{"formula": "ordered VW0.25Mo0.75", "sg": "Pmmm", "xc": "r²SCAN", "distance to the convex hull [meV atom⁻¹]": 3, "cohesive energy (E_coh) [eV per atom]": 5.56, "N(E_F) [per eV per atom]": 0.65, "γ_band [mJ/(mol K²)]": 3.08, "density [g cm⁻³]": 9.79, "DFT+SOC formation energy [eV per atom]": -0.115}
{"formula": "MoMnFe", "sg": "Imma", "xc": "r²SCAN", "distance to the convex hull [meV atom⁻¹]": 172, "cohesive energy (E_coh) [eV per atom]": 4.34, "N(E_F) [per eV per atom]": 0.89, "γ_band [mJ/(mol K²)]": 6.27, "density [g cm⁻³]": 8.96}
{"formula": "Am3Si4", "sg": "Immm", "xc": "r²SCAN", "distance to the convex hull [meV atom⁻¹]": 0.0, "cohesive energy (E_coh) [eV per atom]": 4.26, "N(E_F) [per eV per atom]": 0.60, "γ_band [mJ/(mol K²)]": 9.94, "density [g cm⁻³]": 9.14, "DFT+SOC formation energy [eV per atom]": -0.637}
{"formula": "CaYCu4Si4", "sg": "P4/mmm", "xc": "r²SCAN", "distance to the convex hull [meV atom⁻¹]": 0.0, "cohesive energy (E_coh) [eV per atom]": 4.58, "N(E_F) [per eV per atom]": 0.24, "γ_band [mJ/(mol K²)]": 5.7, "density [g cm⁻³]": 5.21}
{"formula": "YbSeO4", "sg": "Cmcm", "xc": "r²SCAN", "distance to the convex hull [meV atom⁻¹]": 186, "cohesive energy (E_coh) [eV per atom]": 4.42, "N(E_F) [per eV per atom]": 0.50, "γ_band [mJ/(mol K²)]": 7.14, "density [g cm⁻³]": 6.30, "DFT+SOC formation energy [eV per atom]": -1.763}
{"formula": "Zr4FeN2", "sg": "Cmcm", "xc": "r²SCAN", "distance to the convex hull [meV atom⁻¹]": 46, "cohesive energy (E_coh) [eV per atom]": 6.45, "N(E_F) [per eV per atom]": 0.42, "γ_band [mJ/(mol K²)]": 6.86, "density [g cm⁻³]": 7.03}
{"formula": "CsAuBi2", "sg": "P2/m", "xc": "r2SCAN+rVV10", "distance to the convex hull [meV atom⁻¹]": 0.0, "cohesive energy (E_coh) [eV per atom]": 2.73, "N(E_F) [per eV per atom]": 0.28, "γ_band [mJ/(mol K²)]": 2.64, "density [g cm⁻³]": 8.36, "DFT+SOC formation energy [eV per atom]": -0.302}
{"formula": "Y3Fe8Al", "sg": "R3m", "xc": "r²SCAN", "distance to the convex hull [meV atom⁻¹]": 96, "cohesive energy (E_coh) [eV per atom]": 4.44, "N(E_F) [per eV per atom]": 0.65, "γ_band [mJ/(mol K²)]": 18.4, "density [g cm⁻³]": 6.46}
{"formula": "CaAuGaAl", "sg": "Amm2", "xc": "r²SCAN", "distance to the convex hull [meV atom⁻¹]": 53, "cohesive energy (E_coh) [eV per atom]": 3.61, "N(E_F) [per eV per atom]": 0.26, "γ_band [mJ/(mol K²)]": 2.48, "density [g cm⁻³]": 7.03, "DFT+SOC formation energy [eV per atom]": -0.645}
{"formula": "D8m pentavanadium trisilicide (V5Si3)", "xc": "r²SCAN", "distance to the convex hull [meV atom⁻¹]": 35, "cohesive energy (E_coh) [eV per atom]": 5.26, "N(E_F) [per eV per atom]": 0.51, "γ_band [mJ/(mol K²)]": 9.68, "density [g cm⁻³]": 5.41, "measured": "density = 5.27 g/cm³"}
{"formula": "Ni2RuZn", "sg": "P4/mmm", "xc": "r²SCAN", "distance to the convex hull [meV atom⁻¹]": 92, "cohesive energy (E_coh) [eV per atom]": 4.30, "N(E_F) [per eV per atom]": 0.68, "γ_band [mJ/(mol K²)]": 6.40, "density [g cm⁻³]": 9.93}
{"formula": "La2IrPt3Si4", "sg": "P-4m2", "xc": "r²SCAN", "distance to the convex hull [meV atom⁻¹]": 21, "cohesive energy (E_coh) [eV per atom]": 6.24, "N(E_F) [per eV per atom]": 0.55, "γ_band [mJ/(mol K²)]": 12.9, "density [g cm⁻³]": 10.76, "DFT+SOC formation energy [eV per atom]": -1.159}
{"formula": "Sr6SnGe2", "sg": "Immm", "xc": "r²SCAN", "distance to the convex hull [meV atom⁻¹]": 85, "cohesive energy (E_coh) [eV per atom]": 3.02, "N(E_F) [per eV per atom]": 0.18, "γ_band [mJ/(mol K²)]": 3.87, "density [g cm⁻³]": 4.03, "DFT+SOC formation energy [eV per atom]": -0.599}
{"formula": "V2CoIr", "sg": "P4/mmm", "xc": "r²SCAN", "distance to the convex hull [meV atom⁻¹]": 119, "cohesive energy (E_coh) [eV per atom]": 5.61, "N(E_F) [per eV per atom]": 1.01, "γ_band [mJ/(mol K²)]": 9.56, "density [g cm⁻³]": 11.55, "DFT+SOC formation energy [eV per atom]": -0.317}
{"formula": "SrMnRhP2", "sg": "I-4m2", "xc": "r²SCAN", "distance to the convex hull [meV atom⁻¹]": 74, "cohesive energy (E_coh) [eV per atom]": 4.42, "N(E_F) [per eV per atom]": 0.39, "γ_band [mJ/(mol K²)]": 4.60, "density [g cm⁻³]": 5.52}
{"formula": "YZrRhIr", "sg": "P4mm", "xc": "r²SCAN", "distance to the convex hull [meV atom⁻¹]": 47, "cohesive energy (E_coh) [eV per atom]": 6.47, "N(E_F) [per eV per atom]": 0.71, "γ_band [mJ/(mol K²)]": 6.72, "density [g cm⁻³]": 10.41, "DFT+SOC formation energy [eV per atom]": -0.870}
{"formula": "ScTaRh2", "sg": "P4/mmm", "xc": "r²SCAN", "distance to the convex hull [meV atom⁻¹]": 90, "cohesive energy (E_coh) [eV per atom]": 6.43, "N(E_F) [per eV per atom]": 0.83, "γ_band [mJ/(mol K²)]": 7.80, "density [g cm⁻³]": 11.13, "DFT+SOC formation energy [eV per atom]": -0.710}
{"formula": "Y2Sc3Ir2", "sg": "C2/m", "xc": "r²SCAN", "distance to the convex hull [meV atom⁻¹]": 55, "cohesive energy (E_coh) [eV per atom]": 5.63, "N(E_F) [per eV per atom]": 0.89, "γ_band [mJ/(mol K²)]": 14.77, "density [g cm⁻³]": 7.18, "DFT+SOC formation energy [eV per atom]": -0.685}
{"formula": "V2Pd8Ge", "sg": "Immm", "xc": "r²SCAN", "distance to the convex hull [meV atom⁻¹]": 62, "cohesive energy (E_coh) [eV per atom]": 4.47, "N(E_F) [per eV per atom]": 0.67, "γ_band [mJ/(mol K²)]": 17.4, "density [g cm⁻³]": 10.26}
{"formula": "Sc3CoIr2", "sg": "P-3m1", "xc": "r²SCAN", "distance to the convex hull [meV atom⁻¹]": 0.0, "cohesive energy (E_coh) [eV per atom]": 6.06, "N(E_F) [per eV per atom]": 0.27, "γ_band [mJ/(mol K²)]": 3.78, "density [g cm⁻³]": 9.81, "DFT+SOC formation energy [eV per atom]": -0.875}
{"formula": "URu2Al10", "sg": "Cmcm", "xc": "r²SCAN", "distance to the convex hull [meV atom⁻¹]": 0.0, "cohesive energy (E_coh) [eV per atom]": 4.65, "N(E_F) [per eV per atom]": 0.36, "γ_band [mJ/(mol K²)]": 11.0, "density [g cm⁻³]": 5.63, "DFT+SOC formation energy [eV per atom]": -0.494, "measured": "Sommerfeld coefficient = 22 mJ/(mol K²) (YbFe2Al10 type, single crystal, approximate, specific heat)"}
{"formula": "Co8Ni", "sg": "I4/mmm", "xc": "r²SCAN", "distance to the convex hull [meV atom⁻¹]": 18, "cohesive energy (E_coh) [eV per atom]": 4.71, "N(E_F) [per eV per atom]": 0.75, "γ_band [mJ/(mol K²)]": 15.84, "density [g cm⁻³]": 9.04}
{"formula": "Ag3CuBr6", "sg": "P21/c", "xc": "r2SCAN+rVV10", "distance to the convex hull [meV atom⁻¹]": 25, "cohesive energy (E_coh) [eV per atom]": 2.63, "N(E_F) [per eV per atom]": 0.33, "γ_band [mJ/(mol K²)]": 7.7, "density [g cm⁻³]": 5.64}
{"formula": "Sc2Ga2Al", "sg": "P4/mbm", "xc": "r²SCAN", "distance to the convex hull [meV atom⁻¹]": 0.0, "cohesive energy (E_coh) [eV per atom]": 4.13, "N(E_F) [per eV per atom]": 0.54, "γ_band [mJ/(mol K²)]": 6.30, "density [g cm⁻³]": 4.57}
{"formula": "MgIrCl6", "sg": "C2", "xc": "r2SCAN+rVV10", "distance to the convex hull [meV atom⁻¹]": 0.0, "cohesive energy (E_coh) [eV per atom]": 3.42, "N(E_F) [per eV per atom]": 0.61, "γ_band [mJ/(mol K²)]": 11.52, "density [g cm⁻³]": 3.90, "DFT+SOC formation energy [eV per atom]": -1.278}
{"formula": "MnPdTe6", "sg": "R-3", "xc": "r2SCAN+rVV10", "distance to the convex hull [meV atom⁻¹]": 124, "cohesive energy (E_coh) [eV per atom]": 3.03, "N(E_F) [per eV per atom]": 0.46, "γ_band [mJ/(mol K²)]": 8.72, "density [g cm⁻³]": 7.49, "DFT+SOC formation energy [eV per atom]": -0.163}
{"formula": "La6Sn2ON", "sg": "Fm-3m", "xc": "r2SCAN+rVV10", "distance to the convex hull [meV atom⁻¹]": 0.0, "cohesive energy (E_coh) [eV per atom]": 5.46, "N(E_F) [per eV per atom]": 0.77, "γ_band [mJ/(mol K²)]": 18.1, "density [g cm⁻³]": 7.05, "DFT+SOC formation energy [eV per atom]": -1.467}
{"formula": "VWCr2", "sg": "Fm-3m", "xc": "r²SCAN", "distance to the convex hull [meV atom⁻¹]": 91, "cohesive energy (E_coh) [eV per atom]": 4.85, "N(E_F) [per eV per atom]": 0.51, "γ_band [mJ/(mol K²)]": 4.80, "density [g cm⁻³]": 10.68, "DFT+SOC formation energy [eV per atom]": 0.056}
{"formula": "LaPd3Al2", "sg": "Cmcm", "xc": "r²SCAN", "distance to the convex hull [meV atom⁻¹]": 10, "cohesive energy (E_coh) [eV per atom]": 4.81, "N(E_F) [per eV per atom]": 0.50, "γ_band [mJ/(mol K²)]": 7.02, "density [g cm⁻³]": 7.51}
{"formula": "Sr3Cu2Zn2As4", "sg": "P-3m1", "xc": "r²SCAN", "distance to the convex hull [meV atom⁻¹]": 0.0, "cohesive energy (E_coh) [eV per atom]": 3.40, "N(E_F) [per eV per atom]": 0.007, "γ_band [mJ/(mol K²)]": 0.18, "density [g cm⁻³]": 5.54}
{"formula": "Sr2Ag4Zn5", "sg": "Fmmm", "xc": "r²SCAN", "distance to the convex hull [meV atom⁻¹]": 43, "cohesive energy (E_coh) [eV per atom]": 2.24, "N(E_F) [per eV per atom]": 0.49, "γ_band [mJ/(mol K²)]": 12.5, "density [g cm⁻³]": 6.77}
{"formula": "GdCoOs", "sg": "Imma", "xc": "r²SCAN", "distance to the convex hull [meV atom⁻¹]": 0.0, "cohesive energy (E_coh) [eV per atom]": 5.83, "N(E_F) [per eV per atom]": 0.52, "γ_band [mJ/(mol K²)]": 3.66, "density [g cm⁻³]": 13.16, "DFT+SOC formation energy [eV per atom]": -0.220}